Compound & Space group & Case & Method & Remark & Result \\
\hline
TiSi2-type RuAl2 & - & electrons in the conduction band & r2SCAN + spin-orbit coupling & The undoped crystal's own electrons and holes change the coefficient by 10 μV/K or more up to 10¹⁹ per cm³ at 300 K, up to 10²⁰ at 600 K and up to 10²⁰ at 900 K, and the second set's often at heavier doping and lower temperature too. Those values, of which some even have their sign reversed, hang on the gap, and on giving electrons and holes the same relaxation time. HSE06 gives these bands a gap of 0.58 eV & thermopower at 900 K for a doping level of 1e+18 cm⁻³ 72 μV K⁻¹; thermopower at 900 K for a doping level of 1e+19 cm⁻³ 50 μV K⁻¹; thermopower at 900 K for a doping level of 1e+20 cm⁻³ -182 μV K⁻¹; thermopower at 900 K for a doping level of 1e+21 cm⁻³ -210 μV K⁻¹ \\
Cu2 Hg1 S2 Se2 Si1 & C2, no. 5 & p-type transport & HSE06 + spin-orbit coupling & - & thermopower at 900 K for a doping level of 1e+18 cm⁻³ 712 μV K⁻¹; thermopower at 900 K for a doping level of 1e+19 cm⁻³ 518 μV K⁻¹; thermopower at 900 K for a doping level of 1e+20 cm⁻³ 328 μV K⁻¹; thermopower at 900 K for a doping level of 1e+21 cm⁻³ 171 μV K⁻¹ \\
MgP2O6 & C2/c & holes & r2SCAN + spin-orbit coupling & - & thermopower at 900 K for a doping level of 1e+18 cm⁻³ 788 μV K⁻¹; thermopower at 900 K for a doping level of 1e+19 cm⁻³ 590 μV K⁻¹; thermopower at 900 K for a doping level of 1e+20 cm⁻³ 392 μV K⁻¹; thermopower at 900 K for a doping level of 1e+21 cm⁻³ 191 μV K⁻¹ \\
Li1 O3 Rb1 Zn2 & P4_2/mnm, no. 136 & electrons in the conduction band & HSE06 + spin-orbit coupling & - & thermopower at 900 K for a doping level of 1e+18 cm⁻³ -501 μV K⁻¹; thermopower at 900 K for a doping level of 1e+19 cm⁻³ -306 μV K⁻¹; thermopower at 900 K for a doping level of 1e+20 cm⁻³ -132 μV K⁻¹ \\
O2 Rb2 & Immm, no. 71 & electrons in the conduction band & r2SCAN + spin-orbit coupling & - & thermopower at 900 K for a doping level of 1e+18 cm⁻³ -650 μV K⁻¹; thermopower at 900 K for a doping level of 1e+19 cm⁻³ -452 μV K⁻¹; thermopower at 900 K for a doping level of 1e+20 cm⁻³ -258 μV K⁻¹; thermopower at 900 K for a doping level of 1e+21 cm⁻³ -90 μV K⁻¹ \\
Cu1 Ir1 S4 Si1 & Imma, no. 74 & electrons in the conduction band & HSE06 + spin-orbit coupling & - & thermopower at 900 K for a doping level of 1e+18 cm⁻³ -567 μV K⁻¹; thermopower at 900 K for a doping level of 1e+19 cm⁻³ -371 μV K⁻¹; thermopower at 900 K for a doping level of 1e+20 cm⁻³ -195 μV K⁻¹; thermopower at 900 K for a doping level of 1e+21 cm⁻³ -109 μV K⁻¹ \\
F13 Na5 Zr2 & C2/m, no. 12 & electrons in the conduction band & r2SCAN + spin-orbit coupling & The electrons are so heavy that they may hop rather than move in bands, which the calculation assumes & thermopower at 900 K for a doping level of 1e+18 cm⁻³ -806 μV K⁻¹; thermopower at 900 K for a doping level of 1e+19 cm⁻³ -608 μV K⁻¹; thermopower at 900 K for a doping level of 1e+20 cm⁻³ -409 μV K⁻¹; thermopower at 900 K for a doping level of 1e+21 cm⁻³ -209 μV K⁻¹ \\
BiRe2O6 & C2/c & holes & HSE06 + spin-orbit coupling & - & thermopower at 900 K for a doping level of 1e+18 cm⁻³ -8 μV K⁻¹; thermopower at 900 K for a doping level of 1e+19 cm⁻³ -8 μV K⁻¹; thermopower at 900 K for a doping level of 1e+20 cm⁻³ -8 μV K⁻¹; thermopower at 900 K for a doping level of 1e+21 cm⁻³ -10 μV K⁻¹ \\
Al1 Ba1 F6 Li1 & P2_1/c, no. 14 & electrons in the conduction band & HSE06 + spin-orbit coupling & - & thermopower at 900 K for a doping level of 1e+18 cm⁻³ -563 μV K⁻¹; thermopower at 900 K for a doping level of 1e+19 cm⁻³ -366 μV K⁻¹; thermopower at 900 K for a doping level of 1e+20 cm⁻³ -180 μV K⁻¹ \\
Bi1 Li1 Yb1 & Pnma, no. 62 & electrons in the conduction band & r2SCAN + spin-orbit coupling & The undoped crystal's own electrons and holes change the coefficient by 10 μV/K or more up to 10²⁰ per cm³ at 300 K, up to 10²¹ at 600 K and up to 10²¹ at 900 K, and the second set's often at heavier doping and lower temperature too. Those values hang on the overlap, and on giving electrons and holes the same relaxation time. r2SCAN can close a real gap & thermopower at 900 K for a doping level of 1e+18 cm⁻³ -72 μV K⁻¹; thermopower at 900 K for a doping level of 1e+19 cm⁻³ -72 μV K⁻¹; thermopower at 900 K for a doping level of 1e+20 cm⁻³ -71 μV K⁻¹; thermopower at 900 K for a doping level of 1e+21 cm⁻³ -63 μV K⁻¹ \\
F6 Pb1 Zr1 & Cmme, no. 67 & p-type transport & r2SCAN + spin-orbit coupling & - & thermopower at 900 K for a doping level of 1e+18 cm⁻³ 739 μV K⁻¹; thermopower at 900 K for a doping level of 1e+19 cm⁻³ 540 μV K⁻¹; thermopower at 900 K for a doping level of 1e+20 cm⁻³ 344 μV K⁻¹; thermopower at 900 K for a doping level of 1e+21 cm⁻³ 158 μV K⁻¹ \\
Ba2La2O5 & Pnma & holes & r2SCAN + spin-orbit coupling & - & thermopower at 900 K for a doping level of 1e+18 cm⁻³ 782 μV K⁻¹; thermopower at 900 K for a doping level of 1e+19 cm⁻³ 583 μV K⁻¹; thermopower at 900 K for a doping level of 1e+20 cm⁻³ 385 μV K⁻¹; thermopower at 900 K for a doping level of 1e+21 cm⁻³ 184 μV K⁻¹ \\
NaTbSe2 & R-3m & holes & DFT-HSE06 & - & thermopower at 900 K for a doping level of 1e+18 cm⁻³ 730 μV K⁻¹; thermopower at 900 K for a doping level of 1e+19 cm⁻³ 532 μV K⁻¹; thermopower at 900 K for a doping level of 1e+20 cm⁻³ 337 μV K⁻¹; thermopower at 900 K for a doping level of 1e+21 cm⁻³ 156 μV K⁻¹ \\
Sr2NI & R-3m & holes & r2SCAN + spin-orbit coupling & The holes are so heavy that they may hop rather than move in bands, which the calculation assumes & thermopower at 900 K for a doping level of 1e+18 cm⁻³ 929 μV K⁻¹; thermopower at 900 K for a doping level of 1e+19 cm⁻³ 731 μV K⁻¹; thermopower at 900 K for a doping level of 1e+20 cm⁻³ 532 μV K⁻¹; thermopower at 900 K for a doping level of 1e+21 cm⁻³ 333 μV K⁻¹ \\
HfP2O6F2 & P-3m1 & electrons & HSE06 + spin-orbit coupling & - & thermopower at 900 K for a doping level of 1e+18 cm⁻³ -676 μV K⁻¹; thermopower at 900 K for a doping level of 1e+19 cm⁻³ -478 μV K⁻¹; thermopower at 900 K for a doping level of 1e+20 cm⁻³ -281 μV K⁻¹; thermopower at 900 K for a doping level of 1e+21 cm⁻³ -100 μV K⁻¹ \\
ordered Ba0.5Sr0.5Ga2O4 & Imm2, no. 44 & p-type transport & HSE06 + spin-orbit coupling & - & thermopower at 900 K for a doping level of 1e+18 cm⁻³ 875 μV K⁻¹; thermopower at 900 K for a doping level of 1e+19 cm⁻³ 677 μV K⁻¹; thermopower at 900 K for a doping level of 1e+20 cm⁻³ 479 μV K⁻¹; thermopower at 900 K for a doping level of 1e+21 cm⁻³ 282 μV K⁻¹ \\
As1 Sb1 Sn1 Zn1 & Cc, no. 9 & p-type transport & r2SCAN + spin-orbit coupling & The undoped crystal's own electrons and holes change the coefficient by 10 μV/K or more up to 10¹⁸ per cm³ at 300 K, up to 10¹⁹ at 600 K and up to 10¹⁹ at 900 K, and the second set's often at heavier doping and lower temperature too. Those values, of which some even have their sign reversed, hang on the gap, and on giving electrons and holes the same relaxation time. r2SCAN usually makes a gap too narrow. HSE06 gives these bands a gap of 0.45 eV & thermopower at 900 K for a doping level of 1e+18 cm⁻³ -90 μV K⁻¹; thermopower at 900 K for a doping level of 1e+19 cm⁻³ 116 μV K⁻¹; thermopower at 900 K for a doping level of 1e+20 cm⁻³ 189 μV K⁻¹; thermopower at 900 K for a doping level of 1e+21 cm⁻³ 84 μV K⁻¹ \\
Al2 B2 O7 Sr1 & R-3c, no. 167 & p-type transport & HSE06 + spin-orbit coupling & The holes are so heavy that they may hop rather than move in bands, which the calculation assumes & thermopower at 900 K for a doping level of 1e+18 cm⁻³ 856 μV K⁻¹; thermopower at 900 K for a doping level of 1e+19 cm⁻³ 658 μV K⁻¹; thermopower at 900 K for a doping level of 1e+20 cm⁻³ 459 μV K⁻¹; thermopower at 900 K for a doping level of 1e+21 cm⁻³ 258 μV K⁻¹ \\
B1 Cu2 In1 Se4 & I-4, no. 82 & electrons in the conduction band & HSE06 + spin-orbit coupling & - & thermopower at 900 K for a doping level of 1e+18 cm⁻³ -402 μV K⁻¹; thermopower at 900 K for a doping level of 1e+19 cm⁻³ -215 μV K⁻¹; thermopower at 900 K for a doping level of 1e+20 cm⁻³ -101 μV K⁻¹ \\
ordered Ga1.5Al0.5O3 & P-1, no. 2 & electrons in the conduction band & r2SCAN + spin-orbit coupling & - & thermopower at 900 K for a doping level of 1e+18 cm⁻³ -485 μV K⁻¹; thermopower at 900 K for a doping level of 1e+19 cm⁻³ -290 μV K⁻¹; thermopower at 900 K for a doping level of 1e+20 cm⁻³ -119 μV K⁻¹ \\
gamma-Y2Si2O7 & P21/c & electrons & r2SCAN + spin-orbit coupling & - & thermopower at 900 K for a doping level of 1e+18 cm⁻³ -566 μV K⁻¹; thermopower at 900 K for a doping level of 1e+19 cm⁻³ -370 μV K⁻¹; thermopower at 900 K for a doping level of 1e+20 cm⁻³ -186 μV K⁻¹; thermopower at 900 K for a doping level of 1e+21 cm⁻³ -76 μV K⁻¹ \\
ordered MoTe0.5SeS0.5 & P3m1, no. 156 & electrons in the conduction band & HSE06 + spin-orbit coupling & - & thermopower at 900 K for a doping level of 1e+18 cm⁻³ 8 μV K⁻¹; thermopower at 900 K for a doping level of 1e+19 cm⁻³ 7 μV K⁻¹; thermopower at 900 K for a doping level of 1e+20 cm⁻³ -2 μV K⁻¹ \\
Ba6Te2Se3S & C2/m & electrons & HSE06 + spin-orbit coupling & - & thermopower at 900 K for a doping level of 1e+18 cm⁻³ -634 μV K⁻¹; thermopower at 900 K for a doping level of 1e+19 cm⁻³ -436 μV K⁻¹; thermopower at 900 K for a doping level of 1e+20 cm⁻³ -242 μV K⁻¹; thermopower at 900 K for a doping level of 1e+21 cm⁻³ -83 μV K⁻¹ \\
B4 Ho1 & P4/mbm, no. 127 & p-type transport & r2SCAN + spin-orbit coupling & The undoped crystal's own electrons and holes change the coefficient by 10 μV/K or more up to 10²¹ per cm³ at 300 K, up to 10²¹ at 600 K and up to 10²¹ at 900 K, and the second set's often at heavier doping and lower temperature too. Those values hang on the overlap, and on giving electrons and holes the same relaxation time. r2SCAN can close a real gap & thermopower at 900 K for a doping level of 1e+18 cm⁻³ 2 μV K⁻¹; thermopower at 900 K for a doping level of 1e+19 cm⁻³ 2 μV K⁻¹; thermopower at 900 K for a doping level of 1e+20 cm⁻³ 3 μV K⁻¹; thermopower at 900 K for a doping level of 1e+21 cm⁻³ 10 μV K⁻¹ \\